Within r2SCAN+rVV10, K2Te2 [Immm, #71] is found to have a unit cell volume of 344.7 Å³, a number of atoms in the cell of 8 and a volume per atom of 43.09 Å³.
Within DFT (r2SCAN), Zr4BN2 [Cmcm, #63] is found to have a conventional cell volume (28 atoms) of 399.3 Å³ and a volume per atom of 14.26 Å³.
Within DFT (r2SCAN), Mg4Au2Ga3 [P-1, #2] is found to have a unit-cell volume (Z = 1) of 170.2 Å³.
Within DFT (PBEsol), Yb2CN2Cl2 [C2/m, #12] is found to have a unit cell volume of 235.2 Å³, a number of atoms in the cell of 14 and a volume per atom of 16.80 Å³.
Ni3Zn [Pm-3m, #221] was studied in DFT (PBEsol), where its unit cell volume (4 atoms) equals 43.55 Å³.
TiWN2 [P63/mmc] was studied in DFT (PBEsol), where its volume of the unit cell equals 77.04 Å³ and its number of formula units Z equals 2.
Within DFT (r2SCAN), Sr2LaTaSe6 [R-3, #148] is found to have a unit cell volume (hexagonal axes, 30 atoms) of 903.0 Å³.
NbNiRu [Amm2, #38] was studied in DFT (r2SCAN), where its volume of the conventional unit cell equals 167.0 Å³, its number of formula units Z equals 4 and its volume per atom equals 13.92 Å³.
Within hybrid DFT (HSE06), Lu2GeO5 [Pnnm, #58] is found to have a unit-cell volume (32 atoms) of 519.7 Å³.
W3Sn [Pm-3n] was studied in DFT (r2SCAN), where its unit-cell volume (Z = 2) equals 133.4 Å³.
Within DFT (r2SCAN), RbKTiO3 [P21/m, #11] is found to have a cell volume V of 199.6 Å³ and a number of atoms in the cell of 12.
SiGe [I212121, #24] was studied in GFN1-xTB (tight binding), where its unit cell volume (16 atoms) equals 369.6 Å³ and its volume per atom equals 23.10 Å³.
Within SevenNet-l3i5+D3(BJ) (machine-learned potential), MgCd5Se6 [R3, #146] is found to have a cell volume V (hexagonal axes) of 1019 Å³, a number of atoms in the cell of 36 and a volume per atom of 28.30 Å³.
MnFe2Co [P-6m2, #187] was studied in DFT (PBEsol), where its conventional cell volume (Z = 1) equals 40.02 Å³ and its volume per atom equals 10.01 Å³.
Within DFT (PBEsol), LaScCo4Ni2C2 [I4/mmm, #139] is found to have a unit cell volume (Z = 2) of 232.7 Å³.
Within DFT (r2SCAN), Cs2BaCa2Se4 [C2/m] is found to have a volume of the conventional unit cell of 711.6 Å³ and a number of formula units Z of 2.
Within vdW-DF-cx, MgCdPt2In2 [P-4m2, #115] is found to have a unit cell volume of 129.4 Å³ and a number of atoms in the cell of 6.
Within DFT (PBEsol), Co3NiCu2 [Amm2] is found to have a volume of the unit cell of 128.8 Å³ and a number of atoms in the cell of 12.
MgSn2Sb3 [Immm] was studied in DFT (r2SCAN), where its volume of the conventional unit cell (Z = 2) equals 335.8 Å³.
Within DFT (r2SCAN), BaCaRu2O6 [Pmn21, #31] is found to have a unit cell volume of 243.5 Å³, a number of formula units Z of 2 and a volume per atom of 12.18 Å³.
Within r2SCAN+rVV10, MgSn3Zn2O6 [P3m1, #156] is found to have a unit cell volume (12 atoms) of 189.0 Å³.
Within r2SCAN+rVV10, AsTe [Fm-3m] is found to have a conventional cell volume of 203.0 Å³ and a number of atoms in the cell of 8.
VHf2SSe5 [Cm, #8] was studied in rev-vdW-DF2, where its unit cell volume equals 407.6 Å³ and its number of formula units Z equals 2.
Zr6GaBi2 [P-62m, #189] was studied in PET-OMAD-S (machine-learned potential), where its unit cell volume (Z = 1) equals 199.1 Å³.